First-principles data

NbReO5Cl2 (P1) | r²SCAN+rVV10 | unit cell volume (9 atoms): 182.3 Å³ | volume per atom: 20.26 Å³
Hf2ZrNbO8 (Pmm2) | SevenNet-0 (machine-learned potential) | unit cell volume: 135.8 Å³ | number of formula units Z: 1
Ti5VSb2 (P-4m2) | PBEsol | unit cell volume: 133.0 Å³ | number of atoms in the cell: 8
GaSb3N4 (P-43m) | PBE | unit cell volume (Z = 1): 136.9 Å³